Calculated properties

Within r²SCAN+D3(BJ), chalcopyrite LiInTe<sub>2</sub> (+0.8% isotropic strain within the (110) plane) is found to have an energy relative to the unstrained cell of 0.644 meV/atom and a mean in-plane stress, positive in tension of 0.397 GPa.
ordered ZnS<sub>0.2</sub>Te<sub>0.8</sub> [R3m] (shear strain of +2.25% between the [11-20] and [0001] directions) was studied in r²SCAN, where its energy relative to the unstrained cell equals 0.968 meV/atom and its shear stress equals 0.516 GPa.
α-NiMoO4 [C2/m] (+2.4% biaxial strain in the (100) plane) was studied in SevenNet-l3i5 (machine-learned potential), where its energy relative to the unstrained cell equals 7.144 meV/atom and its mean in-plane stress, positive in tension equals 3.708 GPa.
Within PET-OMAD-S (machine-learned potential), WV<sub>4</sub> [I4/m] (+2% isotropic strain within the (001) plane) is found to have an energy relative to the unstrained cell of 7.401 meV/atom and a mean in-plane stress, positive in tension of 4.451 GPa.
ZnCd2Se3 [P3m1] (-1% uniaxial strain along [0001]) was studied in r²SCAN, where its energy relative to the unstrained cell equals 0.604 meV/atom and its uniaxial stress, positive in tension equals -0.721 GPa.
Within SevenNet-0 (machine-learned potential), Mg7Zn [P-6m2] (+1% uniaxial strain along [1-100]) is found to have an energy relative to the unstrained cell of 0.160 meV/atom and a uniaxial stress, positive in tension of 0.240 GPa.
Within PBEsol, Ta7Mo [I4/mmm] (+1% biaxial strain in the (001) plane) (remark: doubtful) is found to have an energy relative to the unstrained cell of 3.044 meV/atom.
Cd<sub>2</sub>Zn<sub>3</sub>S<sub>2</sub>Se<sub>3</sub> [R3m] (-2% isotropic strain within the (11-20) plane) was studied in PET-OMAD-S (machine-learned potential), where its energy relative to the unstrained cell equals 6.044 meV/atom and its mean in-plane stress, positive in tension equals -2.090 GPa.
Ti2Ni4ZnAl [P-3m1] (-2.4% uniaxial strain along [1-100]) was studied in PET-OMat-S (machine-learned potential), where its energy relative to the unstrained cell equals 4.098 meV/atom and its uniaxial stress, positive in tension equals -4.211 GPa.
Within r²SCAN, KLiZnO<sub>2</sub> [C2/m] (+1.2% uniaxial strain parallel to [001]) is found to have an energy relative to the unstrained cell of 0.517 meV/atom and a uniaxial stress, positive in tension of 1.353 GPa.
CaCuTeF [P4/nmm] (-0.75% isotropic strain within the (001) plane) was studied in LAK, where its energy relative to the unstrained cell equals 0.724 meV/atom and its mean in-plane stress, positive in tension equals -0.749 GPa.
rhombohedral Al<sub>4</sub>C<sub>3</sub> (-4.5% uniaxial deformation along [1-100], cell otherwise fixed) was studied in r²SCAN, where its energy relative to the unstrained cell equals 27.50 meV/atom and its uniaxial stress, positive in tension equals -17.66 GPa.
AgCuGa<sub>2</sub>O<sub>4</sub> [P-6m2] (-3.6% isotropic strain within the (0001) plane) was studied in r²SCAN, where its energy relative to the unstrained cell equals 32.33 meV/atom and its mean in-plane stress, positive in tension equals -13.50 GPa.
trigonal InAlWO6 [P-31c, no. 163] (-1.2% isotropic strain within the (11-20) plane) was studied in MACE-MPA-0+D3(BJ) (machine-learned potential), where its energy relative to the unstrained cell equals 2.921 meV/atom and its mean in-plane stress, positive in tension equals -3.533 GPa.
Within r²SCAN, Rb2AuH5 [I4mm] (+2.4% biaxial strain in the (001) plane) is found to have an energy relative to the unstrained cell of 1.509 meV/atom and a mean in-plane stress, positive in tension of 0.501 GPa.
Within PET-OMat-S (machine-learned potential), MgB4 [Pnma] (+3.6% biaxial strain in the (001) plane, other dimensions held) is found to have an energy relative to the unstrained cell of 24.73 meV/atom and a mean in-plane stress, positive in tension of 11.62 GPa.
WPd<sub>2</sub>Pt [I4/mmm] (+4.5% biaxial strain parallel to (001), zero out-of-plane strain) was studied in MACE-MPA-0 (machine-learned potential), where its energy relative to the unstrained cell equals 89.63 meV/atom and its mean in-plane stress, positive in tension equals 18.48 GPa.
Within SevenNet-0 (machine-learned potential), CdZn<sub>3</sub>SnO<sub>6</sub> [R3m] (shear strain of +2.25% between the [1-100] and [0001] directions) is found to have an energy relative to the unstrained cell of 0.649 meV/atom and a shear stress of 0.699 GPa.
BaSbO<sub>3</sub> [R-3] (-2.25% isotropic strain within the (11-20) plane) was studied in r²SCAN, where its energy relative to the unstrained cell equals 10.65 meV/atom and its mean in-plane stress, positive in tension equals -5.263 GPa.
Within LDA, GaAlP2 [P-4m2] (+6.75% shear strain between [100] and [001]) is found to have an energy relative to the unstrained cell of 18.43 meV/atom and a shear stress of 4.394 GPa.
Sn3SeS5 [R3] (-2.25% uniaxial strain along [11-20]) was studied in r²SCAN+D3(BJ), where its energy relative to the unstrained cell equals 4.591 meV/atom and its uniaxial stress, positive in tension equals -2.788 GPa.
Ti<sub>2</sub>Ni<sub>3</sub> [Cmcm] (+2% uniaxial strain parallel to [100]) was studied in MACE-MPA-0 (machine-learned potential), where its energy relative to the unstrained cell equals 2.190 meV/atom and its uniaxial stress, positive in tension equals 2.660 GPa.
Within PET-MAD-S 1.6 (machine-learned potential), Cu<sub>3</sub>Ni<sub>3</sub>Sn<sub>2</sub> [Pm] (+1.2% isotropic strain within the (010) plane) is found to have an energy relative to the unstrained cell of 2.578 meV/atom and a mean in-plane stress, positive in tension of 2.550 GPa.
Within PBEsol, monoclinic HfTiRuPtSb2 [Cc] (+0.8% axial strain in the [010] direction) is found to have an energy relative to the unstrained cell of 0.676 meV/atom and a uniaxial stress, positive in tension of 1.372 GPa.